Calculated properties

Compound	Space group	System	Theory	Remark	top zone-centre optical mode [cm⁻¹]
tetragonal Pt₁₂Si₅	I4/m, tetragonal	-	r2SCAN meta-GGA	has imaginary modes; without LO-TO splitting	418
monoclinic SnBrI₃	P2₁, monoclinic	at 1 GPa	r²SCAN+D3(BJ)	doubtful; without LO-TO splitting	257
NbCo2Zn	Fm-3m	+2.4% biaxial strain in the (001) plane, other dimensions held	HSE06 hybrid DFT	doubtful; without LO-TO splitting	220
Ti2AuB2	Cmmm	-	PET-OMAD-S (machine-learned potential)	without LO-TO splitting	815